First-principles data

## strontium peroxide (001) [I4/mmm] with a silicon(100) [Fd-3m] overlayer
r2SCAN+rVV10 with HSE06 band edges results
valence offset (film less substrate): 0.490 eV
conduction offset (film less substrate): -3.10 eV

## zinc sulfide (110) [F-43m] with a gold(III) oxide (010) [Fdd2] overlayer
r2SCAN+rVV10 with HSE06 band edges results
valence offset (film less substrate): -0.50 eV
conduction offset (film less substrate): -1.40 eV

## Cs2PtC2(10-10) [P-3m1] with a tin dioxide (100) [P42/mnm] overlayer
r2SCAN+rVV10 with HSE06 band edges results
valence offset (film less substrate): -3.61 eV
conduction offset (film less substrate): -2.27 eV

## arsenic triselenide (010) [P21/c] with a potassium sulfide (110) [Fm-3m] overlayer
r2SCAN+rVV10 with HSE06 band edges results
valence offset (film less substrate): -0.511 eV
conduction offset (film less substrate): 0.880 eV

## alumina(0001) [R-3c] with a CaAgP(10-10) [P-62m] overlayer
r2SCAN+rVV10 with HSE06 band edges results
valence offset (film less substrate): 5.07 eV
conduction offset (film less substrate): -2.99 eV

## indium monosulfide (010) [Pnnm] with an indium phosphide (110) [F-43m] overlayer
r2SCAN+rVV10 with HSE06 band edges results
valence offset (film less substrate): 0.09 eV
conduction offset (film less substrate): -0.42 eV

## potassium magnesium fluoride (110) [Pm-3m] with a Si3Ge(112) [P-4m2] [diamond structure (110)] overlayer, coincidence cell 2
r2SCAN+rVV10 with HSE06 band edges results
valence offset (film less substrate): 7.08 eV
conduction offset (film less substrate): -1.89 eV

## TiP2S6(100) [Fdd2] with a thallium fluoride (100) [Pbcm] overlayer
r2SCAN+rVV10 with HSE06 band edges results
valence offset (film less substrate): 0.88 eV
conduction offset (film less substrate): 2.05 eV

## Fm-3m K2O(110) on P42/m PdS(101)
r2SCAN+rVV10 with HSE06 band edges results
valence offset (film less substrate): -0.04 eV
conduction offset (film less substrate): 2.30 eV

## bismuth vanadate (110) [C2/c] with an AgCu2PS4(010) [Pmn21] overlayer
r2SCAN+rVV10 with HSE06 band edges results
valence offset (film less substrate): 1.24 eV
conduction offset (film less substrate): 0.593 eV

## germanium dioxide (101) [P42/mnm] with a magnesium cyanamide (01-12) [R-3m] overlayer
r2SCAN+rVV10 with HSE06 band edges results
valence offset (film less substrate): 1.27 eV
conduction offset (film less substrate): 2.54 eV

## Ga2AsP(001) [P-4m2] [zincblende (100)] with a zinc germanium phosphide (100) [I-42d] overlayer, coincidence cell 4
r2SCAN+rVV10 with HSE06 band edges results
remark: not checked against measurements
valence offset (film less substrate): -0.20 eV
conduction offset (film less substrate): -0.09 eV

## scandium aluminate (100) [Pnma] with a zinc selenide (110) [F-43m] overlayer
r2SCAN+rVV10 with HSE06 band edges results
valence offset (film less substrate): 2.57 eV
conduction offset (film less substrate): -1.63 eV

## scandium nitride (100) [Fm-3m] with a lanthanum oxide (110) [Ia-3] overlayer
r2SCAN+rVV10 with HSE06 band edges results
valence offset (film less substrate): -2.37 eV
conduction offset (film less substrate): 1.62 eV

## tantalum(V) nitride (110) [Cmcm] with a Bi2GeO5(100) [Cmc21] overlayer
r2SCAN+rVV10 with HSE06 band edges results
valence offset (film less substrate): -1.61 eV

## Sr2PdO3(001) [Immm] with a zirconia(111) [Fm-3m] overlayer
r2SCAN+rVV10 with HSE06 band edges results
valence offset (film less substrate): -1.84 eV
conduction offset (film less substrate): 1.13 eV

## GST124(0001) [R-3m] with an indium arsenide (111)A [F-43m] overlayer
r2SCAN+rVV10 with HSE06 band edges results
valence offset (film less substrate): 0.240 eV

## 4H silicon carbide (11-20) with a strontium orthovanadate (0001) [R-3m] overlayer
r2SCAN+rVV10 with HSE06 band edges results
valence offset (film less substrate): -3.09 eV
conduction offset (film less substrate): -0.996 eV

## molybdenum ditelluride (0001) [P63/mmc] with an yttrium indium oxide (11-20) [P63cm] overlayer
r2SCAN+rVV10 with HSE06 band edges results
valence offset (film less substrate): -1.25 eV
conduction offset (film less substrate): 1.11 eV

## cadmium telluride (100) [F-43m] with a cadmium oxide (100) [Fm-3m] overlayer
r2SCAN+rVV10 with HSE06 band edges results
valence offset (film less substrate): -0.952 eV
conduction offset (film less substrate): -1.37 eV

## I41/amd TiO2(112) on R-3m NaLuS2(10-14)
r2SCAN+rVV10 with HSE06 band edges results
valence offset (film less substrate): -2.06 eV
conduction offset (film less substrate): -1.71 eV

## zinc tin arsenide (100) [I-42d] with a Ba2ZrO4(001) [I4/mmm] overlayer
r2SCAN+rVV10 with HSE06 band edges results
valence offset (film less substrate): -2.59 eV
conduction offset (film less substrate): 1.38 eV

## copper selenophosphate (010) [Pmn21] with a Cu2MgSiSe4(010) [Pmn21] overlayer
r2SCAN+rVV10 with HSE06 band edges results
valence offset (film less substrate): -0.435 eV
conduction offset (film less substrate): 0.610 eV

## InGaO3(0001) [P63/mmc] with an indium monoselenide (0001) [P-6m2] overlayer
r2SCAN+rVV10 with HSE06 band edges results
valence offset (film less substrate): 2.11 eV
conduction offset (film less substrate): -0.08 eV

## sodium arsenide (10-10) [P63/mmc] with a beryllium sulfide (110) [F-43m] overlayer, coincidence cell 2
r2SCAN+rVV10 with HSE06 band edges results
valence offset (film less substrate): -2.64 eV
conduction offset (film less substrate): 0.725 eV

## zinc indium selenide (100) [I-4] with a potassium magnesium hydride (100) [Pm-3m] overlayer
r2SCAN+rVV10 with HSE06 band edges results
valence offset (film less substrate): 0.0586 eV
conduction offset (film less substrate): 1.86 eV

## dysprosium oxide (110) [Ia-3] with an yttrium orthoaluminate (001) [Pnma] overlayer
r2SCAN+rVV10 with HSE06 band edges results
remark: 4f levels left out
valence offset (film less substrate): -0.24 eV
conduction offset (film less substrate): 1.62 eV

## aluminum antimonide (110) [F-43m] with a BiAlO3(11-20) [R3c] overlayer
r2SCAN+rVV10 with HSE06 band edges results
valence offset (film less substrate): -2.95 eV

## calcium stannate (10-14) [R-3] with a copper niobium selenide (110) [P-43m] overlayer
r2SCAN+rVV10 with HSE06 band edges results
valence offset (film less substrate): 2.41 eV
conduction offset (film less substrate): -0.246 eV

## indium phosphide (111)A [F-43m] with a gallium arsenide (111)B [F-43m] overlayer, coincidence cell 3
r2SCAN+rVV10 results
remark: not checked against measurements
valence offset (film less substrate): 0.36 eV
conduction offset (film less substrate): 0.23 eV
observed: the interface of InP with GaAs: conduction band offset = 0.43 eV (in size)

## distrontium germanide (001) [Pnma] with a zinc pyrovanadate (021) [C2/m] overlayer
r2SCAN+rVV10 with HSE06 band edges results
valence offset (film less substrate): -3.14 eV
conduction offset (film less substrate): -0.47 eV

## Ba4As2O(101) [I4/mmm] with a LSO(11-1) [C2/c] overlayer
r2SCAN+rVV10 with HSE06 band edges results
valence offset (film less substrate): -3.66 eV
conduction offset (film less substrate): 1.72 eV